Q: What does GGA-PBEsol give for rhombohedral InSi$_{2}$ in R$\bar{3}$m?
A: The cell volume V (hexagonal axes, Z = 3) is 186.1 Å³.

Q: What does GGA-PBEsol give for cubic SrTiO$_{3}$ in Pm$\bar{3}$m?
A: The cell volume V is 58.95 Å³ and the number of formula units Z is 1.

Q: What does PET-OMAD-S (machine-learned potential) give for orthorhombic InAlPBi in P222$_{1}$?
A: The cell volume V is 224.9 Å³ and the number of atoms in the cell is 8.

Task: estimate the HSE06+D3(BJ) result for triclinic C$_{24}$H$_{12}$Cl$_{4}$N$_{4}$O$_{2}$S$_{8}$ in P$\bar{1}$.
Answer: cell volume V (Z = 1) 682.7 Å³ and volume per atom 12.64 Å³

Task: estimate the r²SCAN result for KHgIn3 in I4mm.
Answer: cell volume V 292.4 Å³ and number of formula units Z 2

Q: What does HSE give for CaZr2SeO8 in Cmmm?
A: The cell volume V (24 atoms) is 287.8 Å³ and the volume per atom is 11.99 Å³.

Q: What does GGA-PBE give for B2 NiGa in Pm-3m?
A: The cell volume V (2 atoms) is 24.90 Å³ and the volume per atom is 12.45 Å³.

Q: What does r²SCAN+rVV10 give for orthorhombic Na$_{2}$CdTe$_{2}$ in Ibam?
A: The cell volume V (20 atoms) is 613.2 Å³.